Computed values

compound & space group & case & method & remark & result \\
\hline
C26H34N2O4 & P-1 & - & DFT-HSE06 & - & calculated minimum direct energy gap 2.97 eV; calculated E_g (with SOC) 2.95 eV \\
Fe6CoGe & P4/mmm, No. 123 & - & DFT-PBEsol & - & electronic mean free path λ at T = 300 K weighted by contribution to the current 14 nm; current spin polarization (majority spin positive) 82 % \\
La3Ge6N11 & P4bm, No. 100 & - & DFT-r2SCAN & - & max. thickness-shear k² 3.1 %; maximum e_31,f 0.25 C/m²; energy-harvesting figure of merit FOM_max 0.37 GPa \\
ScVO4 & Cmcm, No. 63 & Si(V) & r2SCAN with HSE06 band edges & further charges may be stable & unpaired-electron count n_unp at a net charge of 0 1; unpaired-electron count n_unp at a net charge of -1 0.00 \\